DFT results

wurtzite zinc(II) selenide; r2SCAN; unit cell volume (Z = 2): 91.01 Å³
Sn4GeSe10 (C2/m, monoclinic); HSE06+D3; volume of the unit cell: 779.1 Å³; number of formula units Z: 2; volume per atom: 25.97 Å³
Cu2B2S3Se (P1, triclinic); r2SCAN; unit cell volume: 235.6 Å³; number of formula units Z: 2
ZrTi2N3 (P2/m, monoclinic); PET-MAD-S 1.6 (machine-learned potential); volume of the unit cell (12 atoms): 125.8 Å³
magnesium tetraboride (Pnma, orthorhombic); MACE-MPA-0 (a learned potential that was trained on PBE), at its own relaxed structure and not DFT's; unit-cell volume: 177.4 Å³; number of atoms in the cell: 20
Mg2Cd2ZnS5 (Cm); PBEsol; unit cell volume: 452.7 Å³; number of formula units Z: 2; volume per atom: 22.63 Å³
dinickel boride (I4/mcm, tetragonal); PBE; volume of the conventional unit cell (12 atoms): 105.5 Å³
AgPt2Sc (P4/mmm, tetragonal); r2SCAN+SOC; volume of the conventional unit cell: 67.07 Å³; number of formula units Z: 1; volume per atom: 16.77 Å³